Computed values

Q: What does r2SCAN+rVV10 give for Rb$_{2}$InSbI$_{6}$ (space group R3)?
A: The field gradient Vzz (In) is 1.12 ×10²¹ V/m², the field gradient's asymmetry (In) is 0.00, the quadrupole coupling size (In) is 20.9 MHz, the highest NQR line (In) is 3.48 MHz, the field gradient Vzz (Sb) is -0.172 ×10²¹ V/m² and the field gradient's asymmetry (Sb) is 0.00.

Task: estimate the DFT (r2SCAN) result for SrPd$_{5}$Ga$_{2}$ (space group Immm) (+2.4% (100) biaxial strain, out-of-plane dimension fixed).
Answer: density of states within about 0.2 eV of the Fermi level 0.300 states/eV per atom, energy relative to the unstrained cell 15.91 meV/atom and mean in-plane stress, positive in tension 5.519 GPa

Task: estimate the DFT (r2SCAN) result for Ba$_{3}$Ga$_{3}$Si (space group Imm2).
Answer: elastic constant (C44) 20.1 GPa, elastic constant (C55) 14.5 GPa and elastic constant (C66) 26.9 GPa

Task: estimate the r2SCAN+rVV10 result for La$_{4}$BiTe$_{2}$S (space group P2/m).
Answer: shear modulus 32.6 GPa, Young's modulus 83.3 GPa, Poisson ratio 0.28, density 6.76 g/cm³, hydrostatic bulk modulus 62.5 GPa and universal anisotropy index 2.4

Q: What does DFT (r2SCAN) give for MgPdO$_{3}$ (space group R3c)?
A: The density is 5.75 g/cm³, the energy above competing phases is 30 meV/atom and the cohesive energy is 4.34 eV/atom.

Q: What does DFT (r2SCAN) give for ordered ScHf$_{1.5}$Ti$_{0.5}$N$_{3}$ (space group C2/m)?
A: The computed band gap is 0.0 eV.

Q: What does r2SCAN+rVV10 with HSE06 band edges give for a vertical WS$_{2}$/GeBi$_{2}$Te$_{4}$ heterostructure of monolayers (remark: this method failed a lab check: barrier for holes)?
A: The hole barrier from the lower sheet into the upper is 0.464 eV.

Q: What does r2SCAN+rVV10 give for Mg2CdZn2Se5 (space group Imm2)?
A: The isochoric specific heat at 298 K is 0.341 J/(g K).